Computed values

r2SCAN+rVV10 run on Sb₂SiS₅ [P1̄, No. 2] finished: cell volume = 433.0 Å³, number of atoms in the cell = 16, volume per atom = 27.06 Å³
PBE run on GaKS₂ [I4̄2d, No. 122] finished: cell volume = 420.6 Å³, number of atoms in the cell = 16, volume per atom = 26.29 Å³
MACE-MPA-0 (machine-learned potential) run on Zn₅SrP₄ [P3̄m1, No. 164] finished: cell volume = 191.2 Å³, number of atoms in the cell = 10
r2SCAN-L run on BaSi₂ [P6₃/mmc, No. 194] finished: cell volume = 150.7 Å³, number of formula units Z = 2, volume per atom = 25.12 Å³
HSE06 run on Pd₆AsS [P2₁/m, No. 11] finished: cell volume = 244.8 Å³, number of formula units Z = 2
PBEsol run on Mo₂VN₃ [R32, No. 155] finished: cell volume (hexagonal axes, Z = 3) = 169.5 Å³, volume per atom = 9.417 Å³
r2SCAN run on PbNaF₃ [R3c, No. 161] finished: cell volume (hexagonal axes, Z = 6) = 474.0 Å³, volume per atom = 15.80 Å³
r2SCAN+rVV10 run on IrAl₃Te₆ [P3̄1c, No. 163] finished: cell volume = 751.8 Å³, number of atoms in the cell = 20
r2SCAN+rVV10 run on C₃₈H₃₂O₄Si₄ [P1̄, No. 2] finished: cell volume = 769.1 Å³, number of atoms in the cell = 78, volume per atom = 9.860 Å³
PET-OMAD-S (machine-learned potential) run on AlGaSb2 [P-4m2] finished: cell volume = 115.3 Å³, number of formula units Z = 1, volume per atom = 28.83 Å³
r2SCAN run on Ca₃BO₃P [P6₃/mmc, No. 194] finished: cell volume = 261.8 Å³, number of atoms in the cell = 16
LDA run on HfZrBr4Cl4 [P2] finished: cell volume = 257.5 Å³, number of atoms in the cell = 10, volume per atom = 25.75 Å³
PBE run on OsNb₂B₂ [P4/mbm, No. 127] finished: cell volume (Z = 2) = 120.5 Å³, volume per atom = 12.05 Å³
vdW-DF3-opt2 run on Mg₃B₄F₂ [P3̄m1, No. 164] finished: cell volume (9 atoms) = 93.42 Å³
LDA run on TaAlPb₂O₆ [Fm3̄m, No. 225] finished: cell volume (40 atoms) = 467.2 Å³
r2SCAN+rVV10 run on GeNCl [R3m, No. 160] finished: cell volume (hexagonal axes) = 143.8 Å³, number of formula units Z = 3